Task: estimate the PBEsol result for B₂Ga₂P₃Sb [R3m].
Answer: unit cell volume (hexagonal axes, Z = 3) 416.0 Å³

Q: What does PBE give for Al₂CoRu [Fm3̄m]?
A: The volume of the unit cell (Z = 4) is 202.1 Å³.